{"compound": "NiAs-type NiBi", "space_group": "#194", "method": "r²SCAN", "CIE L*": 78, "CIE 1976 a* coordinate": 5, "b*": -1, "C* value in CIELAB color space": 5}
{"compound": "monoclinic hafnium niobium sulfide HfNbS4", "space_group": "#12", "method": "r2SCAN+rVV10", "CIE L*": 66, "CIE 1976 a* coordinate": -4, "b*": 7, "C* value in CIELAB color space": 8}
{"compound": "tetragonal magnesium germanide Mg3Ge2", "space_group": "#96", "method": "r²SCAN", "CIE L*": 84, "CIE 1976 a* coordinate": -1, "b*": -1, "C* value in CIELAB color space": 2}